Computed values

trirutile CoSb2O6
functional: optB88-vdW
formation enthalpy: -1.41 eV per atom

BiY2Te in R-3m, No. 166
functional: r2SCAN+rVV10
formation enthalpy: -1.37 eV per atom

Ir5V4Nb in P4/mmm, No. 123
functional: r²SCAN
formation enthalpy: -0.57 eV per atom

BiCsSe2 in R-3m, No. 166
functional: r2SCAN+rVV10
formation enthalpy: -0.92 eV per atom

ScSi in Immm, No. 71
functional: r²SCAN
formation enthalpy: -0.78 eV per atom

Cs2Ba2(CO3)3 in I213
functional: r2SCAN+rVV10
formation enthalpy: -2.29 eV per atom

Rh2MgYGe2 in P-3m1, No. 164
functional: r²SCAN
formation enthalpy: -0.84 eV per atom

Ti2TaO6 in P312, No. 149
functional: r²SCAN
formation enthalpy: -3.16 eV per atom

ScSrS2 in Imma, No. 74, P-1 ordered phase
functional: PET-OMat-S (machine-learned potential)
formation enthalpy: -1.87 eV per atom

Hf3Ag4 in I4/mmm
functional: r²SCAN
formation enthalpy: -0.07 eV per atom

Zn3TeS2 in Imm2
functional: r²SCAN
formation enthalpy: -0.80 eV per atom

NbCrI6 in Cm, No. 8
functional: r2SCAN+U+rVV10
formation enthalpy: -0.54 eV per atom

SnSrTeO6 in P312, No. 149
functional: SCAN
remark: doubtful: it includes the strain energy of another functional's geometry
formation enthalpy: -2.03 eV per atom

La2Se3 in Pnma, No. 62
functional: N12
formation enthalpy: -1.95 eV per atom
experiment: La2Se3 (cubic, I-43d): formation enthalpy = -933 kJ/mol (298 K)

Ga4Zn3Ag in C2/m, No. 12
functional: r²SCAN
formation enthalpy: 0.09 eV per atom

Pm2UO6 in Immm
functional: r²SCAN
formation enthalpy: -3.66 eV per atom

ScMnS3 in Pnma
functional: PBEsol
formation enthalpy: -1.23 eV per atom

RhCeGe in Pnma, No. 62
functional: r²SCAN
formation enthalpy: -0.95 eV per atom

IrRh3La8 in Cm, No. 8
functional: r²SCAN
formation enthalpy: -0.58 eV per atom

V6Ge5 in Ibam
functional: r²SCAN
formation enthalpy: -0.35 eV per atom

SrNa4P2 in R-3m, No. 166
functional: PBEsol
formation enthalpy: -0.50 eV per atom

SnMgAg2Se4 in I-42m, No. 121
functional: r²SCAN
formation enthalpy: -0.58 eV per atom

aluminate sodalite Al6Ca4O12S
functional: r²SCAN
formation enthalpy: -3.24 eV per atom

PbGe3Si6 in Imm2, No. 44
functional: PET-OMAD-S (machine-learned potential)
formation enthalpy: 0.11 eV per atom

Ag2GeS3 in Cmc21
functional: r2SCANh
formation enthalpy: -0.33 eV per atom
experiment: formation enthalpy = -198 kJ/mol (298 K, EMF)

1:2 ordered perovskite Ta2ZnBa3O9
functional: r2SCANh
formation enthalpy: -3.12 eV per atom

CrNi2S4 in Imma, No. 74
functional: r²SCAN
formation enthalpy: -0.68 eV per atom

AgWZr2 in P4/mmm, No. 123
functional: RPA@r2SCAN
formation enthalpy: 0.04 eV per atom

TiNb3TaN5 in P3m1, No. 156
functional: PBEsol
formation enthalpy: -1.39 eV per atom

ordered In0.6Al0.4Sb in C2/m, No. 12
functional: PBEsol
formation enthalpy: 0.01 eV per atom

VSn in P213
functional: HSE06
formation enthalpy: 0.11 eV per atom

CoCeP in I4_1md, No. 109
functional: r²SCAN
formation enthalpy: -1.07 eV per atom